Calculated properties

DFT-r2SCAN run on tetragonal Ba3TiO5 [I4/mcm] finished: unit-cell volume (Z = 4) = 635.4 Å³